Computed values

At the r2SCAN+U+rVV10 shifted to the HSE06 gap level, Br₈CsFe₂Tl [No. 2] shows a refractive index n (λ → ∞) of 1.89, an electronic dielectric constant of 3.58, a n at 589 nm of 2.00, a long-wavelength birefringence of 0.058, a 589 nm birefringence of 0.074 and an Abbe's number of 8.4. At the r2SCAN+rVV10 shifted to the HSE06 gap level, NTe₃Y₃ [No. 14] shows a refractive index n (λ → ∞) of 2.84, an electronic dielectric constant of 8.08, a n at 589 nm of 3.35, a long-wavelength birefringence of 0.147, a 589 nm birefringence of 0.425 and a direct optical absorption onset E_onset at 1 μm⁻¹ of 2.16 eV. At the r2SCAN+rVV10 shifted to the HSE06 gap level, C₁₈H₉F₄NO₂ [No. 2] shows a refractive index n (λ → ∞) of 1.85, an electronic dielectric constant of 3.42, a n at 589 nm of 1.94, a long-wavelength birefringence of 0.487, a 589 nm birefringence of 0.589 and a direct optical absorption onset E_onset at 1 μm⁻¹ of 2.68 eV. According to r2SCAN shifted to the HSE06 gap, Ca₃CuO₆Rh [No. 15] has a refractive index n (λ → ∞) of 2.57, an electronic dielectric constant of 6.59, a n at 589 nm of 1.42, a long-wavelength birefringence of 0.511, a 589 nm birefringence of 0.705 and a direct optical absorption onset E_onset at 1 μm⁻¹ of 1.63 eV. According to r2SCAN shifted to the HSE06 gap, InMo4S8 [F-43m] has a refractive index n (λ → ∞) of 3.36, an electronic dielectric constant of 11.3, a n at 589 nm of 3.71, a direct optical absorption onset E_onset at 1 μm⁻¹ of 0.94 eV, a calculated absorption edge offset above E_g of 0.00 eV and a direct optical absorption onset E_onset at 10 μm⁻¹ of 1.22 eV. According to r2SCAN+rVV10 shifted to the HSE06 gap, Br₂PdS₄Se₂ [No. 2] has a refractive index n (λ → ∞) of 2.57, an electronic dielectric constant of 6.60, a n at 589 nm of 2.87, a long-wavelength birefringence of 0.549, a 589 nm birefringence of 0.698 and a direct optical absorption onset E_onset at 1 μm⁻¹ of 2.33 eV. According to r2SCAN+rVV10 shifted to the HSE06 gap, HgGaCl3 [P21] has a refractive index n (λ → ∞) of 2.05, an electronic dielectric constant of 4.20, a n at 589 nm of 2.13, a long-wavelength birefringence of 0.267, a 589 nm birefringence of 0.340 and an Abbe's number of 18. At the r2SCAN+U shifted to the HSE06 gap level, MgNiO₇P₂ [No. 2] shows a refractive index n (λ → ∞) of 1.66, an electronic dielectric constant of 2.76, a n at 589 nm of 1.68, a long-wavelength birefringence of 0.037, a 589 nm birefringence of 0.040 and an Abbe's number of 67. According to r2SCAN+rVV10 shifted to the HSE06 gap, calcium triflate [No. 148] has a refractive index n (λ → ∞) of 1.47, an electronic dielectric constant of 2.16, a n at 589 nm of 1.48, a long-wavelength birefringence of 0.041, a 589 nm birefringence of 0.041 and an Abbe's number of 82. According to r2SCAN+rVV10 shifted to the HSE06 gap, Bi₃K₃PuS₈ [No. 166] has a refractive index n (λ → ∞) of 2.52, an electronic dielectric constant of 6.37, a n at 589 nm of 2.75, a long-wavelength birefringence of 0.248, a 589 nm birefringence of 0.394 and a direct optical absorption onset E_onset at 1 μm⁻¹ of 1.91 eV. At the r2SCAN shifted to the HSE06 gap level, Ba2BiCmO6 [P21/c] shows a refractive index n (λ → ∞) of 2.20, an electronic dielectric constant of 4.85, a n at 589 nm of 2.38, a long-wavelength birefringence of 0.032, a 589 nm birefringence of 0.041 and a direct optical absorption onset E_onset at 1 μm⁻¹ of 2.64 eV. At the r2SCAN shifted to the HSE06 gap level, S₄SnZn₂ [No. 121] shows a refractive index n (λ → ∞) of 2.37, an electronic dielectric constant of 5.62, a n at 589 nm of 2.51, a long-wavelength birefringence of 0.007, a 589 nm birefringence of 0.007 and an Abbe's number of 11.